First-principles data

Q: What does HSE06 give for CsNpPdTe3 (space group P21/m, #11)?
A: The calculated band gap is 0.0 eV.

Task: estimate the HSE06 result for Al11Ga4Li5N10O10 (space group Pmc21, #26).
Answer: calculated band gap 5.0 eV

Q: What does HSE06 give for F6LiNiZn (space group P42nm, #102)?
A: The calculated band gap is 2.6 eV.

Task: estimate the HSE06 result for chalcopyrite CdP2Si.
Answer: calculated band gap 2.0 eV
Experiment gives CdP2Si (I-42d) a band gap of 2.2 eV.

Task: estimate the HSE06 result for NiV2O6 (space group C2/m).
Answer: calculated band gap 3.0 eV

Task: estimate the r²SCAN+rVV10 result for Al3BiO6 (space group Cmc21, #36).
Answer: calculated band gap 3.6 eV

Task: estimate the PBEsol+DMFT result for SiVW (space group I4mm, #107).
Answer: calculated band gap 0.0 eV

Task: estimate the PBEsol result for the (10-10) surface of CaPd4Ga2Al (space group R-3m) (5.0 Å film).
Answer: calculated band gap 0.0 eV

Q: What does vdW-DF3-opt2 give for HfNi2Si3 (space group P-4m2)?
A: The calculated band gap is 0.0 eV.

Q: What does HSE06 give for HLuO2 (space group Pnma, #62)?
A: The calculated band gap is 5.6 eV.

Q: What does HSE06 give for AsGa3InP3 (space group R3m, #160)?
A: The calculated band gap is 1.6 eV.

Q: What does HSE06 give for the (10-10) surface of PdPtSb2 (space group P-3m1, #164) (10.7 Å thick film)?
A: The calculated band gap is 0.0 eV.